DFT results

When PdPt$_{2}$Te$_{6}$ (No. 162) is calculated with r2SCAN+rVV10, the E$_{exf}$ is 31.3 meV Å⁻², the exfoliation energy per atom is 148 meV per atom and the depth of the monolayer valence band maximum below the vacuum level is 4.85 eV.
We ran r2SCAN+rVV10 on PdCrTe$_{4}$ (No. 10) and found that its E$_{exf}$ is 29.9 meV Å⁻² and its E$_{exf}$ (no vdW term) is 12.98 meV Å⁻².
When Nb$_{2}$Te (No. 129) is calculated with optB86b-vdW, the E$_{exf}$ is 33.3 meV Å⁻².
When Ta$_{2}$CSe$_{2}$ (No. 164) is calculated with r2SCAN+rVV10, the E$_{exf}$ is 25.3 meV Å⁻², the exfoliation energy per atom is 48 meV per atom, the monolayer density of states at the Fermi level is 0.16 per eV per atom, the work function of the layer is 5.04 eV and the monolayer thickness t (top to bottom atomic plane) is 5.84 angstrom.
We ran r2SCAN+rVV10 on Ba$_{2}$Ir (No. 12) and found that its E$_{exf}$ is 31.9 meV Å⁻², its exfoliation energy per atom is 168 meV per atom, its monolayer density of states at the Fermi level is 0.83 per eV per atom, its work function of the layer is 2.45 eV and its monolayer thickness t (top to bottom atomic plane) is 3.76 angstrom.
We ran r2SCAN+rVV10 on C$_{5}$H$_{6}$AgNO$_{3}$ (No. 14) and found that its E$_{exf}$ is 22.5 meV Å⁻², its exfoliation energy per atom is 32 meV per atom, its depth of the monolayer valence band maximum below the vacuum level is 4.58 eV and its electron affinity of the monolayer is 1.19 eV.
We ran r2SCAN+rVV10 on YInSe$_{3}$ (No. 160) and found that its E$_{exf}$ is 24.0 meV Å⁻², its exfoliation energy per atom is 71 meV per atom, its work function difference ΔΦ between the two faces of the monolayer is 2.00 eV, its monolayer thickness t (top to bottom atomic plane) is 6.76 angstrom and its strain ε of the layer when freed from the bulk is 0.0 %.
We ran r2SCAN+rVV10 on YSe2Cl2 (C2/m) and found that its E$_{exf}$ is 9.5 meV Å⁻², its exfoliation energy per atom is 45 meV per atom, its E$_{exf}$ (lower-energy stacking) is 11.4 meV Å⁻² and its depth of the monolayer valence band maximum below the vacuum level is 6.32 eV.
When CuGe6Te7 (R3) is calculated with r2SCAN+rVV10, the E$_{exf}$ is 29.9 meV Å⁻² and the E$_{exf}$ (no vdW term) is 15.8 meV Å⁻².
We ran r2SCAN+rVV10 on C$_{18}$H$_{10}$FeN$_{6}$Ni (No. 58) and found that its E$_{exf}$ is 27.9 meV Å⁻², its exfoliation energy per atom is 36 meV per atom, its depth of the monolayer valence band maximum below the vacuum level is 3.79 eV and its electron affinity of the monolayer is 1.97 eV.
We ran r2SCAN+rVV10 on Ta7S12 (P-31m) and found that its E$_{exf}$ is 27.1 meV Å⁻² and its E$_{exf}$ (no vdW term) is 5.9 meV Å⁻².
When PtBr$_{2}$F$_{2}$ (No. 14) is calculated with rev-vdW-DF2, the E$_{exf}$ is 21.7 meV Å⁻².
When tungstenite (tungsten disulfide) (No. 194) is calculated with r2SCAN+D4, the E$_{exf}$ is 20.7 meV Å⁻² and the E$_{exf}$ (no vdW term) is 3.59 meV Å⁻².
When Ti$_{2}$SbS$_{6}$ (No. 12) is calculated with r2SCAN+rVV10, the E$_{exf}$ is 19.1 meV Å⁻².
We ran r2SCAN+rVV10 on GaS (P63/mmc) and found that its E$_{exf}$ is 14.9 meV Å⁻², its exfoliation energy per atom is 41 meV per atom, its E$_{exf}$ (lower-energy stacking) is 15.2 meV Å⁻² and its depth of the monolayer valence band maximum below the vacuum level is 6.49 eV.
When InSiTe$_{3}$ (No. 162) is calculated with r2SCAN+rVV10, the E$_{exf}$ is 16.9 meV Å⁻².
We ran r2SCAN+rVV10 on Ag2PbIrBr8 (P2/m) and found that its E$_{exf}$ is 15.2 meV Å⁻², its exfoliation energy per atom is 72 meV per atom, its monolayer density of states at the Fermi level is 0.64 per eV per atom, its work function of the layer is 6.39 eV and its net moment μ$_{net}$ of the free-standing layer is 0.69 μB per formula unit.
When MgSn2F10·2H2O (P-1) is calculated with r2SCAN+rVV10, the E$_{exf}$ is 21.8 meV Å⁻².
When C$_{2}$H$_{12}$ClNNa$_{2}$O$_{8}$P$_{2}$ (No. 11) is calculated with r2SCAN+rVV10, the E$_{exf}$ is 49.2 meV Å⁻², the exfoliation energy per atom is 49 meV per atom, the exfoliation energy without layer relaxation is 62.0 meV Å⁻², the depth of the monolayer valence band maximum below the vacuum level is 6.03 eV and the electron affinity of the monolayer is 0.70 eV.
We ran r2SCAN+rVV10 on La$_{2}$WTe$_{6}$O$_{18}$ (No. 158) and found that its E$_{exf}$ is 29.8 meV Å⁻², its exfoliation energy per atom is 44 meV per atom and its work function difference ΔΦ between the two faces of the monolayer is 0.35 eV.
We ran r2SCAN+rVV10 on C$_{20}$H$_{20}$CdN$_{2}$O$_{8}$ (No. 2) and found that its E$_{exf}$ is 19.1 meV Å⁻², its exfoliation energy per atom is 41 meV per atom, its depth of the monolayer valence band maximum below the vacuum level is 5.35 eV and its electron affinity of the monolayer is 3.39 eV.
We ran r2SCAN+U+rVV10 on AgVI$_{3}$ (No. 148) and found that its E$_{exf}$ is 15.5 meV Å⁻².
When Nb$_{2}$NiSe$_{6}$ (No. 12) is calculated with r2SCAN+rVV10, the E$_{exf}$ is 22.0 meV Å⁻², the exfoliation energy per atom is 77 meV per atom, the monolayer density of states at the Fermi level is 0.22 per eV per atom, the monolayer band overlap is 0.54 eV and the work function of the layer is 5.36 eV.
We ran r2SCAN+rVV10 on Li$_{2}$C$_{6}$H$_{4}$O$_{8}$S$_{2}$·2H$_{2}$O (No. 2) and found that its E$_{exf}$ is 41.6 meV Å⁻², its exfoliation energy per atom is 58 meV per atom, its exfoliation energy without layer relaxation is 53.6 meV Å⁻², its depth of the monolayer valence band maximum below the vacuum level is 5.63 eV and its electron affinity of the monolayer is 2.07 eV.
When Ge2Te3 (P1) is calculated with r2SCAN+rVV10, the E$_{exf}$ is 16.5 meV Å⁻².
We ran r2SCAN+rVV10 on ZrSnS4 (Pmn21) and found that its E$_{exf}$ is 16.3 meV Å⁻², its exfoliation energy per atom is 64 meV per atom and its depth of the monolayer valence band maximum below the vacuum level is 6.93 eV.
We ran r2SCAN+rVV10 on MgSc2I6 (C2/m) and found that its E$_{exf}$ is 13.2 meV Å⁻², its exfoliation energy per atom is 63 meV per atom, its depth of the monolayer valence band maximum below the vacuum level is 4.14 eV and its electron affinity of the monolayer is 3.85 eV.
When La$_{2}$Te$_{5}$ (No. 63) is calculated with r2SCAN+rVV10, the E$_{exf}$ is 21.9 meV Å⁻², the exfoliation energy per atom is 31 meV per atom, the monolayer density of states at the Fermi level is 0.17 per eV per atom, the work function of the layer is 5.20 eV and the monolayer thickness t (top to bottom atomic plane) is 18.83 angstrom.
We ran r2SCAN+rVV10 on Sr$_{2}$IBr$_{3}$ (No. 166) and found that its E$_{exf}$ is 9.1 meV Å⁻², its exfoliation energy per atom is 57 meV per atom, its depth of the monolayer valence band maximum below the vacuum level is 7.55 eV and its electron affinity of the monolayer is 2.28 eV.
We ran r2SCAN+U+rVV10 on MgMn5FeO12 (P1) and found that its E$_{exf}$ is 23.3 meV Å⁻², its exfoliation energy per atom is 27 meV per atom, its E$_{exf}$ (lower-energy stacking) is 23.8 meV Å⁻², its work function difference ΔΦ between the two faces of the monolayer is 0.21 eV and its net moment μ$_{net}$ of the free-standing layer is 11 μB per formula unit.